Simulation summary

## BiAlTeO6 (P312, trigonal), for T = 600 K
r2SCAN results
third-order anharmonic force in classically sampled thermal configurations as a percent of the harmonic force: 18
percentage share of four-phonon interactions in the scattering of heat-conducting phonons: 11
100 × κC/(κP + κC): 12